Calculated properties

monoclinic CuAl (001) on top of hexagonal AuSn (0001)
functional: r²SCAN+rVV10
shortest distance across: 2.52 Å
contact potential: -0.29 eV

TaN (10-10) [P-6m2] on top of cubic NiO (100)
functional: r²SCAN+rVV10
shortest distance across: 1.96 Å
interface dipole: 1.31 eV

R-3m Bi3Se4(0001) on Fm-3m CaF2(111)
functional: r²SCAN+rVV10
shortest distance across: 3.10 Å
interface dipole: 0.00117 eV

tetragonal Ti5Si4 (001) on top of SnSe (010) [Cmcm]
functional: r²SCAN+rVV10
shortest distance across: 2.51 Å
interface dipole: -0.31 eV

orthorhombic Nb2B3 (010) on top of tetragonal NaMgAs (001)
functional: r²SCAN+rVV10
shortest distance across: 2.76 Å
interface dipole: 2.82 eV

hexagonal Os (10-10) on top of cubic SnTe (100)
functional: r²SCAN+rVV10
shortest distance across: 2.61 Å
interface dipole: 0.91 eV

hexagonal Mg (0001) on top of trigonal Pd3P2S8 (0001)
functional: r²SCAN+rVV10
shortest distance across: 2.38 Å
interface dipole: -1.13 eV

hexagonal WC (10-10) on top of cubic C (100)
functional: r²SCAN+rVV10
shortest distance across: 1.42 Å

P42/mnm GeO2(100) on Fdd2 Sr3P4(100)
functional: r²SCAN+rVV10
shortest distance across: 2.36 Å

cubic Ag (110) on top of cubic CsBr (110), coincidence cell 2
functional: r²SCAN+rVV10
shortest distance across: 2.95 Å
interface dipole: 1.35 eV

P4/mmm TiAl(110) on F-43m GaAs(110), fit 2
functional: r²SCAN+rVV10
shortest distance across: 2.50 Å
interface dipole: -0.452 eV

rhombohedral PtTe (0001) on top of tetragonal AlInAs2 (112) [zincblende (110)]
functional: r²SCAN+rVV10
shortest distance across: 2.79 Å
interface dipole: 0.10 eV

cubic Al (100) on top of orthorhombic Sb2S3 (100)
functional: r²SCAN+rVV10
shortest distance across: 2.27 Å
interface dipole: -0.09 eV

Cmcm BaPd(010) on P-4m2 Ga2AsP(112) [zincblende (110)]
functional: r²SCAN+rVV10
shortest distance across: 2.58 Å
interface dipole: -2.16 eV

cubic Sc4C3 (100) on top of cubic Bi12GeO20 (100)
functional: r²SCAN+rVV10
shortest distance across: 1.99 Å

I41/amd YSi2(001) on I41md TaAs(001)
functional: r²SCAN+rVV10
shortest distance across: 2.47 Å

cubic Co2FeAl (110) on top of orthorhombic P2O5 (100)
functional: r²SCAN+rVV10
shortest distance across: 2.24 Å
interface dipole: 0.63 eV

cubic SmRh (100) on top of cubic ScN (100)
functional: r²SCAN+rVV10
shortest distance across: 2.17 Å
interface dipole: 0.68 eV

orthorhombic Zn2SnO4 (001) [spinel (100)] on top of tetragonal Cu2CdSiTe4 (001)
functional: r²SCAN+rVV10
shortest distance across: 1.90 Å

hexagonal WC (10-11) on top of rhombohedral La2GeI2 (0001)
functional: r²SCAN+rVV10
shortest distance across: 2.88 Å
interface dipole: -0.17 eV

cubic Sr3SnO (100) on top of tetragonal MgGeAs2 (100)
functional: r²SCAN+rVV10
shortest distance across: 1.97 Å
interface dipole: -0.853 eV

trigonal SiO2 (01-11) on top of orthorhombic InI (010)
functional: r²SCAN+rVV10
shortest distance across: 2.12 Å

monoclinic MoO2 (10-1) on top of SnSe (010) [Cmcm]
functional: r²SCAN+rVV10
shortest distance across: 2.87 Å
interface dipole: 0.36 eV

P6/mmm YSi2(11-20) on P21/c BaO2H2(001)
functional: r²SCAN+rVV10
shortest distance across: 2.30 Å
interface dipole: 1.85 eV